BLYP gives MgAl2HfO6 (R3, no. 146) a volume of the conventional unit cell (hexagonal axes, 30 atoms) of 306.4 Å³.

r²SCAN+rVV10 gives tungsten diboride (WB2) (Cmmm, no. 65) a volume of the conventional unit cell of 52.25 Å³ and a number of atoms in the cell of 6.

r2SCAN predicts that Tl3TeO3F3 (R3, no. 146) has a volume of the conventional unit cell (hexagonal axes) of 574.2 Å³ and a number of formula units Z of 3.

PBEsol predicts that scandium oxychloride (ScOCl) (P4/nmm, no. 129) has a volume of the conventional unit cell (6 atoms) of 98.25 Å³.